We ran PBEsol on AlB2 [P6/mmm] (+3.6% shear strain between [11-20] and [1-100]) and found that its density of states within about 0.2 eV of the Fermi level is 0.124 states/eV per atom, its energy relative to the unstrained cell is 8.294 meV/atom and its shear stress is 8.539 GPa. When Co2FeGa [P4/mmm] (fixed Co2FeAl cell) is calculated with PBEsol, the density of states within about 0.2 eV of the Fermi level is 0.448 states/eV per atom, the mean Fermi velocity is 3.711 10⁵ m/s, the spin polarisation near the Fermi level is 16.24 % and the largest spin moment on one atom is 2.752 μB. We ran HSE06 on the (110) surface of Ta2Ru [P4/mmm] (4.5 Å film) (remark: doubtful) and found that its density of states within about 0.2 eV of the Fermi level is 0.757 states/eV per atom. We ran HSE06 on HfCu2Al [P6_3/mmc] and found that its density of states within about 0.2 eV of the Fermi level is 0.241 states/eV per atom. We ran LDA on PdCo3 [P63/mmc] (spins parallel) and found that its density of states within about 0.2 eV of the Fermi level is 0.678 states/eV per atom, its spin polarisation near the Fermi level is -59.25 % and its largest spin moment on one atom is 1.814 μB. We ran HSE06 on MgLu2Al7 [P-4m2] (remark: doubtful) and found that its density of states within about 0.2 eV of the Fermi level is 0.308 states/eV per atom. We ran r2SCAN+rVV10 on Sc2Ni6Si (100) [C2/m] (8.3 Å slab) and found that its density of states within about 0.2 eV of the Fermi level is 0.644 states/eV per atom. We ran r2SCAN on Fe2Pt2Ni3 [Cmmm] (+1% uniaxial strain along [100], other dimensions held) and found that its density of states within about 0.2 eV of the Fermi level is 0.727 states/eV per atom, its spin polarisation near the Fermi level is -61.75 % and its largest spin moment on one atom is 2.931 μB. We ran HSE12 on Sn4B2TeSe [P-6m2] and found that its density of states within about 0.2 eV of the Fermi level is 0.280 states/eV per atom. We ran PBEsol on La2TbAg [Imm2] (remark: not the ground state) and found that its density of states within about 0.2 eV of the Fermi level is 2.756 states/eV per atom, its mean Fermi velocity is 1.143 10⁵ m/s, its spin polarisation near the Fermi level is -58.83 %, its largest spin moment on one atom is 5.929 μB and its energy relative to the I4/mmm structure is 21.38 meV/atom. We ran r2SCAN on Ca2C2At [C2/c] and found that its density of states within about 0.2 eV of the Fermi level is 0.497 states/eV per atom. When LaTi2Ga4 (100) [I4/mmm] (13.7 Å slab) is calculated with PBEsol, the density of states within about 0.2 eV of the Fermi level is 1.027 states/eV per atom. When Mg6AgSn [P4/mmm] is calculated with PBEsol (remark: doubtful), the density of states within about 0.2 eV of the Fermi level is 0.351 states/eV per atom. When AlB2-type NbB2 is calculated with HSE06, the density of states within about 0.2 eV of the Fermi level is 0.276 states/eV per atom and the mean Fermi velocity is 10.34 10⁵ m/s. We ran HSEsol on Co5Ni3Pt2 [Amm2] (+6.75% shear strain between [010] and [001]) and found that its density of states within about 0.2 eV of the Fermi level is 0.292 states/eV per atom, its spin polarisation near the Fermi level is -29.19 % and its largest spin moment on one atom is 2.243 μB. When TaNbMo [Imma] (fixed ZrNbMo cell) is calculated with HSE06, the density of states within about 0.2 eV of the Fermi level is 0.365 states/eV per atom.